At the DFT (r2SCAN) level, SrPt2Al9 (No. 141) shows a dNN(Pt–Al) of 2.61 Å and a dNN(Sr–Al) of 3.37 Å.
At the r2SCAN+rVV10 level, Cs2NaTlAs2 (No. 72) shows a dNN(Tl–As) of 2.80 Å, a dNN(Na–As) of 3.03 Å and a dNN(Cs–As) of 3.64 Å.
According to DFT (r2SCAN), TaRuAs (No. 62) has a dNN(Ru–As) of 2.43 Å and a dNN(Ta–As) of 2.68 Å.
According to DFT (r2SCAN), UFe4Al8 (No. 139) has a first-neighbor distance r(Fe–Fe) of 2.49 Å, a dNN(Fe–Al) of 2.53 Å and a dNN(U–Al) of 3.02 Å.
According to DFT (r2SCAN), Ca3HfPd4 (No. 123) has a dNN(Hf–Pd) of 2.80 Å and a dNN(Ca–Pd) of 3.01 Å.
At the DFT (r2SCAN) level, V2Ru5GaB2 (No. 127) shows a dNN(Ru–B) of 2.12 Å, a dNN(Ru–Ga) of 2.52 Å and a dNN(V–B) of 2.55 Å.
At the r2SCAN+rVV10 level, EuBrCl2 (Pm) shows a dNN(Eu–Cl) of 2.86 Å and a dNN(Eu–Br) of 3.00 Å.
At the DFT (r2SCAN) level, filled beta-cristobalite-type CsTaN2 (No. 227) shows a dNN(Ta–N) of 1.92 Å and a dNN(Cs–N) of 3.68 Å.
At the r2SCAN+U level, Cs3Rb3ZnCoO5 (No. 8) shows a dNN(Co–O) of 1.83 Å, a dNN(Zn–O) of 1.88 Å, a dNN(Cs–O) of 2.80 Å and a dNN(Rb–O) of 2.85 Å.
At the DFT (r2SCAN) level, Sc5InGa6 (No. 71) shows a dNN(Sc–Ga) of 2.88 Å, a first-neighbor distance r(Ga–Ga) of 2.89 Å and a dNN(Sc–In) of 2.92 Å.
At the r2SCAN+rVV10 level, CdGa2Te2Se2 (C2) shows a dNN(Ga–Se) of 2.43 Å, a dNN(Ga–Te) of 2.61 Å and a dNN(Cd–Se) of 2.67 Å.
According to r2SCAN+rVV10, PtRh3Te8 (No. 12) has a dNN(Rh–Te) of 2.64 Å and a dNN(Pt–Te) of 2.69 Å.
At the r2SCAN+U+rVV10 level, CuMn2O6 (No. 162) shows a dNN(Mn–O) of 1.90 Å and a dNN(Cu–O) of 1.92 Å.
At the DFT (r2SCAN) level, ordered Hf0.8Zr0.2Ru (No. 123) shows a dNN(Hf–Ru) of 2.79 Å and a dNN(Zr–Ru) of 2.82 Å.
At the DFT (r2SCAN) level, LaRhZn3 (P21/m) shows a dNN(Rh–Zn) of 2.52 Å, a first-neighbor distance r(Zn–Zn) of 2.55 Å and a dNN(La–Rh) of 2.92 Å.
According to DFT (r2SCAN), Ti4Ir2N (No. 227) has a dNN(Ti–N) of 2.15 Å and a dNN(Ti–Ir) of 2.55 Å.
According to DFT (r2SCAN), Ag2Rh2TiS6 (No. 12) has a dNN(Rh–S) of 2.36 Å, a dNN(Ti–S) of 2.44 Å and a dNN(Ag–S) of 2.61 Å.
According to DFT (r2SCAN), Y2FeIr4Ge3 (P-4m2) has a dNN(Ir–Ge) of 2.41 Å, a dNN(Fe–Ir) of 2.47 Å and a dNN(Y–Ge) of 3.16 Å.
According to DFT (r2SCAN), TaMnZn (No. 166) has a first-neighbor distance r(Mn–Mn) of 2.46 Å, a first-neighbor distance r(Zn–Zn) of 2.48 Å, a dNN(Mn–Zn) of 2.49 Å and a dNN(Ta–Mn) of 2.79 Å.
According to DFT (r2SCAN), Co6Sn5B2 (No. 189) has a dNN(Co–B) of 2.00 Å, a dNN(Sn–B) of 2.57 Å and a dNN(Co–Sn) of 2.58 Å.
At the r2SCAN+U level, BaEr2NiO5 (No. 71) shows a dNN(Ni–O) of 1.87 Å, a dNN(Er–O) of 2.22 Å and a dNN(Ba–O) of 2.85 Å.
According to DFT (r2SCAN), YWN3 (No. 15) has a dNN(W–N) of 1.78 Å and a dNN(Y–N) of 2.28 Å.
According to DFT (r2SCAN), CaAu2Zn2In (No. 164) has a dNN(Au–Zn) of 2.59 Å, a dNN(Au–In) of 3.00 Å and a dNN(Ca–Zn) of 3.23 Å.
At the DFT (r2SCAN) level, RbTiO(AsO4) (Pna21) shows a dNN(As–O) of 1.67 Å, a dNN(Ti–O) of 1.76 Å and a dNN(Rb–O) of 2.77 Å.
According to r2SCAN+U, FrCoFeF6 (No. 74) has a dNN(Fe–F) of 1.92 Å, a dNN(Co–F) of 1.99 Å and a dNN(Fr–F) of 3.13 Å.
At the r2SCAN+rVV10 level, C14H28N4O18S2V2 (No. 2) shows a dNN(N–H) of 1.03 Å, a dNN(H–C) of 1.09 Å, a dNN(C–O) of 1.24 Å, a dNN(O–S) of 1.46 Å and a dNN(V–O) of 1.59 Å.
According to DFT (r2SCAN), BaZr2S4 (No. 63) has a dNN(Zr–S) of 2.55 Å and a dNN(Ba–S) of 3.09 Å.
At the DFT (r2SCAN) level, GdOs2B2 (No. 70) shows a dNN(Os–B) of 2.07 Å and a dNN(Gd–B) of 2.79 Å.
According to DFT (r2SCAN), La8MgCo4 (No. 12) has a dNN(La–Co) of 2.64 Å and a dNN(La–Mg) of 3.82 Å.
According to DFT (r2SCAN), orthorhombic ditungsten carbide has a dNN(W–C) of 2.10 Å.
According to DFT (r2SCAN), Ca2Pt5Au5 (No. 47) has a first-neighbor distance r(Pt–Pt) of 2.69 Å, a dNN(Pt–Au) of 2.74 Å and a dNN(Ca–Au) of 3.06 Å.
At the DFT (r2SCAN) level, Sc2CoNi (No. 38) shows a dNN(Co–Ni) of 2.38 Å, a dNN(Sc–Ni) of 2.69 Å and a dNN(Sc–Co) of 2.70 Å.